Calculated properties

Compound & Space group & System & measured & Theory & Remark & Result \\
\hline
V₃PdPt₄ & Pmmm & - & - & r²SCAN & - & energy above the hull (EAH) 40 meV per atom; E_coh 5.65 eV per atom; electronic density of states at the Fermi level N(E_F) 0.69 per eV per atom; bare Sommerfeld coefficient 12.96 mJ/(mol K²); calculated density 14.86 g cm⁻³; heat of formation with spin-orbit effects included -0.539 eV per atom \\
Ni₂Cu(001) slab & I4₁/amd & d_slab = 5.2 Å & - & PBEsol+DMFT & - & γ 82.80 mJ/(mol K²) \\
Y₄Al₂S & C2/m & - & - & r²SCAN & - & energy above the hull (EAH) 24 meV per atom; E_coh 4.72 eV per atom; electronic density of states at the Fermi level N(E_F) 0.63 per eV per atom; bare Sommerfeld coefficient 10.43 mJ/(mol K²); calculated density 4.10 g cm⁻³ \\
Ba₂IrAl₂ & R3̄m & - & - & r²SCAN & - & energy above the hull (EAH) 26 meV per atom; E_coh 4.20 eV per atom; electronic density of states at the Fermi level N(E_F) 0.57 per eV per atom; bare Sommerfeld coefficient 6.75 mJ/(mol K²); calculated density 5.41 g cm⁻³; heat of formation with spin-orbit effects included -0.518 eV per atom \\
Li₂PuAu₂Sb₂ & R3̄m & - & - & r²SCAN & - & energy above the hull (EAH) 0.0 meV per atom; E_coh 3.29 eV per atom; electronic density of states at the Fermi level N(E_F) 0.52 per eV per atom; bare Sommerfeld coefficient 8.54 mJ/(mol K²); calculated density 10.13 g cm⁻³; heat of formation with spin-orbit effects included -0.667 eV per atom \\
Sc₃NiZn₂(010) slab & Cmmm & d_slab = 6.9 Å & - & PBEsol+DMFT & - & γ 20.904 mJ/(mol K²) \\
Ti4Rh2Pd3 & C2/m & - & - & r²SCAN & - & energy above the hull (EAH) 66 meV per atom; E_coh 5.30 eV per atom; electronic density of states at the Fermi level N(E_F) 0.79 per eV per atom; bare Sommerfeld coefficient 16.83 mJ/(mol K²); calculated density 8.77 g cm⁻³ \\
HfZr₂ & P6/mmm & - & - & r²SCAN & - & energy above the hull (EAH) 0.0 meV per atom; E_coh 5.94 eV per atom; electronic density of states at the Fermi level N(E_F) 0.67 per eV per atom; bare Sommerfeld coefficient 4.74 mJ/(mol K²); calculated density 8.82 g cm⁻³; heat of formation with spin-orbit effects included -0.032 eV per atom \\
Ca₆PdO₈ & Fm3̄m & - & - & r²SCAN & - & entropy of lattice vibrations at 50 K 9 J/(mol K); entropy of lattice vibrations at 100 K 51 J/(mol K); entropy of lattice vibrations at 200 K 174 J/(mol K); entropy of lattice vibrations at 298 K 284 J/(mol K); entropy of lattice vibrations at 600 K 518 J/(mol K); entropy of lattice vibrations at 1000 K 702 J/(mol K) \\
BaRu₂Ga₉ & P6/mmm & - & - & r²SCAN & - & energy above the hull (EAH) 65 meV per atom; E_coh 3.74 eV per atom; electronic density of states at the Fermi level N(E_F) 0.34 per eV per atom; bare Sommerfeld coefficient 9.6 mJ/(mol K²); calculated density 7.06 g cm⁻³ \\
Ta2V2C3 & C2/m & - & - & r²SCAN & - & isochoric heat capacity C_V at T = 50 K 17.5 J/(mol K); isochoric heat capacity C_V at T = 100 K 52.5 J/(mol K); isochoric heat capacity C_V at T = 200 K 97.3 J/(mol K); isochoric heat capacity C_V at T = 298 K 125.3 J/(mol K); isochoric heat capacity C_V at T = 600 K 158.2 J/(mol K); isochoric heat capacity C_V at T = 1000 K 168.7 J/(mol K) \\
PrNi₉In₂ & P4/mbm & - & - & r²SCAN & - & energy above the hull (EAH) 0.0 meV per atom; electronic density of states at the Fermi level N(E_F) 0.77 per eV per atom; bare Sommerfeld coefficient 21.7 mJ/(mol K²); calculated density 9.07 g cm⁻³; M_tot (excl. 4f) 0.00 μB per formula unit \\
TiV₁₄Cr & Cmmm & - & - & r²SCAN & - & energy above the hull (EAH) 29 meV per atom; E_coh 4.57 eV per atom; electronic density of states at the Fermi level N(E_F) 1.38 per eV per atom; bare Sommerfeld coefficient 52.0 mJ/(mol K²); calculated density 6.24 g cm⁻³ \\
amorphous Te-As-Ge-Sb (29 at.% As, 22 at.% Ge and 10 at.% Sb, balance Te) & - & - & - & r2SCAN+rVV10 & a learned potential made the glass & vibrational contribution to the entropy at 300 K 5.29 k_B per atom; zero-point energy (ZPE) 22.9 meV per atom \\
BaCuAl & Pnma & - & - & r²SCAN & - & energy above the hull (EAH) 80 meV per atom; E_coh 3.34 eV per atom; electronic density of states at the Fermi level N(E_F) 0.42 per eV per atom; bare Sommerfeld coefficient 3.00 mJ/(mol K²); calculated density 4.58 g cm⁻³ \\
BaMgAg₄In₂ & R3̄m & - & - & r²SCAN & - & energy above the hull (EAH) 93 meV per atom; E_coh 2.72 eV per atom; electronic density of states at the Fermi level N(E_F) 0.46 per eV per atom; bare Sommerfeld coefficient 8.56 mJ/(mol K²); calculated density 7.19 g cm⁻³ \\
LaPt & Cmcm & - & Sommerfeld coefficient = 6 mJ/(mol K²) & PBEsol + spin-orbit coupling & - & superconducting pairing gap 0.027 meV; London length λ_L 47 nm; coherence length 3200 nm; phonon-enhanced Sommerfeld coefficient 4.5 mJ/(K² mol of formula units); density of states at the Fermi level for both spins 0.68 per eV per atom; plasma frequency 5.0 eV \\
MgCuZn₂Se₄ & I4̄2m & +2% [100] uniaxial strain, lateral dimensions fixed & - & PBEsol+DMFT & - & γ 10.392 mJ/(mol K²) \\
Sr₂Ag₃ZnGa₄ & P4̄m2 & - & - & r²SCAN & - & energy above the hull (EAH) 51 meV per atom; E_coh 2.83 eV per atom; electronic density of states at the Fermi level N(E_F) 0.42 per eV per atom; bare Sommerfeld coefficient 9.9 mJ/(mol K²); calculated density 6.52 g cm⁻³ \\
RhNi & P4/mmm & - & - & PET-OMAD-S (machine-learned potential) & - & lowest optical phonon frequency at Γ (imaginary shown as negative) 208.4 cm^-1; mean linear thermal expansivity at 300 K 10.01 10⁻⁶/K; in-plane (⊥ c) coefficient of linear thermal expansion at 300 K 10.97 10⁻⁶/K; linear expansion coefficient α_∥c at 300 K 8.092 10⁻⁶/K; Gruneisen gamma at 300 K 2.390; isobaric heat capacity C_p at T = 300 K 47.40 J/(mol K) \\
SrAg₂BSe₄ & I222 & - & - & r²SCAN & - & energy above the hull (EAH) 6 meV per atom; E_coh 3.69 eV per atom; electronic density of states at the Fermi level N(E_F) 0.36 per eV per atom; bare Sommerfeld coefficient 6.80 mJ/(mol K²); calculated density 5.83 g cm⁻³ \\
dicobalt boride (Co2B) & I4/mcm & (001)-plane biaxial strain: +1.6% & unstrained Co2B (I4/mcm): Sommerfeld coefficient = 13.401 mJ/(mol K²) & PBEsol+DMFT & - & γ 34.86 mJ/(mol K²) \\
beta-osmium tetraphosphide (OsP4) & - & - & - & r²SCAN & - & entropy of lattice vibrations at 50 K 3.5 J/(mol K); entropy of lattice vibrations at 100 K 18.0 J/(mol K); entropy of lattice vibrations at 200 K 58.5 J/(mol K); entropy of lattice vibrations at 298 K 94.5 J/(mol K); entropy of lattice vibrations at 600 K 171.5 J/(mol K); entropy of lattice vibrations at 1000 K 233.0 J/(mol K) \\
TiNi₄Cu & F4̄3m & - & - & r²SCAN & - & energy above the hull (EAH) 79 meV per atom; E_coh 4.76 eV per atom; electronic density of states at the Fermi level N(E_F) 0.59 per eV per atom; bare Sommerfeld coefficient 8.34 mJ/(mol K²); calculated density 8.26 g cm⁻³ \\